C₈H₁₄N₄O [P1̄, triclinic] by r2SCAN+rVV10 -> energy above hull 202 meV/atom, cohesive energy 4.45 eV/atom, density 1.34 g/cm³
Rb₂CdI₂Cl₂ [I4/mmm, tetragonal] by r2SCAN+rVV10 -> energy above hull 0.0 meV/atom, cohesive energy 2.87 eV/atom, density 4.09 g/cm³, formation energy with spin-orbit coupling -1.644 eV/atom
wurtzite InSb [P6₃mc, hexagonal] by r2SCAN+rVV10 -> energy above hull 9 meV/atom, cohesive energy 2.91 eV/atom, density 5.67 g/cm³, formation energy with spin-orbit coupling -0.194 eV/atom [experiment: InSb (F-43m): cohesive energy 523 kJ/mol, formation enthalpy -7.44 kcal/mol, or -0.161 eV/atom (298 K); InSb (cubic, F-43m): density 5.775 g/cm³ (300 K)]
Rb2PuI4Br2 [C2/m] by r2SCAN+rVV10 -> energy above hull 23 meV/atom, cohesive energy 3.13 eV/atom, density 4.91 g/cm³, formation energy with spin-orbit coupling -1.565 eV/atom
calcium tin nitride (CaSn₂N₂) [R3̄m, rhombohedral] by r2SCAN+rVV10 -> energy above hull 98 meV/atom, cohesive energy 4.21 eV/atom, density 5.56 g/cm³, formation energy with spin-orbit coupling -0.454 eV/atom
gold gallium telluride (AuGaTe₂) [P1, triclinic] by r2SCAN+rVV10 -> energy above hull 86 meV/atom, cohesive energy 3.14 eV/atom, density 7.17 g/cm³, formation energy with spin-orbit coupling -0.166 eV/atom
C₁₈H₁₄O [P2₁, monoclinic] by r2SCAN+rVV10 -> energy above hull 279 meV/atom, cohesive energy 5.22 eV/atom, density 1.25 g/cm³
cesium neodymium zinc selenide (CsNdZnSe₃) [Cmcm, orthorhombic] by r2SCAN+rVV10 (remark: 4f levels left out) -> energy above hull 0.0 meV/atom, density 5.15 g/cm³
TlRh(CO3)2 [R-3] by r2SCAN meta-GGA -> energy above hull 0.0 meV/atom, cohesive energy 5.21 eV/atom, density 5.51 g/cm³, formation energy with spin-orbit coupling -1.214 eV/atom
K2MnSi3O8 [P1] by r2SCAN+U -> energy above hull 4 meV/atom, density 2.77 g/cm³
Cu3NbSeS3 [R3m] by r2SCAN meta-GGA -> energy above hull 0.0 meV/atom, cohesive energy 4.38 eV/atom, density 4.51 g/cm³
Tl₃Br₇Cl [Cm, monoclinic] by r2SCAN+rVV10 -> energy above hull 68 meV/atom, cohesive energy 2.30 eV/atom, density 5.69 g/cm³, formation energy with spin-orbit coupling -0.571 eV/atom
radium bismuth iron oxide (Ra₂BiFeO₆) [Fm3̄m, cubic] by r2SCAN+U -> energy above hull 0.0 meV/atom, density 9.20 g/cm³, formation energy with spin-orbit coupling -2.039 eV/atom
Li₂GeSeS₂ [Cmc2₁, orthorhombic] by r2SCAN meta-GGA -> energy above hull 0.0 meV/atom, cohesive energy 3.57 eV/atom, density 2.95 g/cm³
YCuSnSeS₂ [Cmcm, orthorhombic] by r2SCAN meta-GGA -> energy above hull 81 meV/atom, cohesive energy 4.43 eV/atom, density 5.11 g/cm³, formation energy with spin-orbit coupling -1.136 eV/atom
potassium neptunium tin chloride (KNpSn₂Cl₈) [P1̄, triclinic] by r2SCAN+U -> energy above hull 53 meV/atom, density 3.42 g/cm³
C₈H₈O₆Zn [C2/c, monoclinic] by r2SCAN+rVV10 -> energy above hull 126 meV/atom, cohesive energy 4.99 eV/atom, density 2.09 g/cm³
calcium manganese phosphide (Ca₂MnP₂) [Ibam, orthorhombic] by r2SCAN meta-GGA -> energy above hull 0.0 meV/atom, cohesive energy 4.02 eV/atom, density 2.96 g/cm³
KPO₃ [Pnma, orthorhombic] by r2SCAN meta-GGA -> energy above hull 13 meV/atom, cohesive energy 4.99 eV/atom, density 2.43 g/cm³ [experiment: KPO3 (phase not stated): density 2.393 g/cm³]
C8H8O3S [P21/c] by r2SCAN+rVV10 -> energy above hull 238 meV/atom, cohesive energy 4.87 eV/atom, density 1.60 g/cm³
Na₂Ca(SO₄)₂ [C2/c, monoclinic] by r2SCAN meta-GGA -> energy above hull 0.0 meV/atom, cohesive energy 4.69 eV/atom, density 2.82 g/cm³ [experiment: density 2.85 g/cm³ (glauberite)]
potassium lanthanum cadmium bromide (KLaCdBr₆) [P3̄1c, trigonal] by r2SCAN+rVV10 -> energy above hull 71 meV/atom, cohesive energy 3.47 eV/atom, density 3.97 g/cm³
rubidium manganese sulfide (Rb₂MnS₂) [Ibam, orthorhombic] by r2SCAN+rVV10 -> energy above hull 0.0 meV/atom, cohesive energy 3.59 eV/atom, density 3.36 g/cm³
potassium thallium cerium bromide (KTlCeBr₆) [P4₂nm, tetragonal] by r2SCAN+rVV10 -> energy above hull 63 meV/atom, cohesive energy 3.44 eV/atom, density 3.97 g/cm³, formation energy with spin-orbit coupling -1.591 eV/atom